hybrid DFT (HSE06) gives F3 Xe1 [No. 14] a computed least direct gap of 4.72 eV, a computed band gap with spin-orbit coupling of 4.26 eV and a computed least direct gap with spin-orbit coupling of 4.30 eV.